Calculated properties

According to r²SCAN+rVV10, NbSe₄W (space group P6̄m2, hexagonal) has a shear modulus of 30.5 GPa, a Young's modulus of 76.0 GPa, a Poisson ratio of 0.24, a density of 7.62 g/cm³, a hydrostatic bulk modulus of 39.1 GPa and a universal anisotropy index of 4.6. According to r²SCAN, Ca₂Cu₃Ga₄Zn (space group P4̄m2, tetragonal) has a shear modulus of 31.0 GPa, a Young's modulus of 82.0 GPa, a Poisson ratio of 0.32, a density of 5.78 g/cm³, a hydrostatic bulk modulus of 76.8 GPa and a universal anisotropy index of 0.46.